compound	space group	method	result
HfNiC	P-62m, hexagonal	DFT-PBEsol	unit cell volume (9 atoms) 98.37 Å³
Co2PdAl3	P4/mmm, tetragonal	SevenNet-l3i5 (machine-learned potential)	volume of the unit cell 75.69 Å³; number of atoms in the cell 6
Cu2NiBi	Fm-3m, cubic	optB88-vdW	unit cell volume (16 atoms) 252.4 Å³
HfSi	Cmcm, orthorhombic	PET-MAD-S 1.6 (machine-learned potential)	unit cell volume 140.8 Å³; number of formula units Z 4